Computed values

scandium vanadate (C2/m, monoclinic) was studied in PET-MAD-S 1.6 (machine-learned potential), where its cell volume equals 307.1 Å³ and its number of atoms in the cell equals 24. DyBiO2Cl2 (Pmma) was studied in hybrid DFT (HSE06), where its cell volume (Z = 2) equals 226.4 Å³ and its volume per atom equals 18.87 Å³. Within HSEsol, As4Ga2In3P (Cm, monoclinic) is found to have a unit cell volume of 497.1 Å³, a number of formula units Z of 2 and a volume per atom of 24.85 Å³. Within r2SCAN+U, cesium hexafluoronickelate(IV) (Fm-3m, cubic) is found to have a unit cell volume of 703.4 Å³ and a number of formula units Z of 4.